[r2SCAN meta-GGA] O₄ScTa [P2₁/c, #14]: average distance from the Ta site to its 6 nearest neighbors = 1.992 Å